Q: What does GGA-PBEsol give for VInF3 (C2/m) (remark: other calculations of this phase find no net moment)?
A: The net moment per formula unit is 2.44 μB.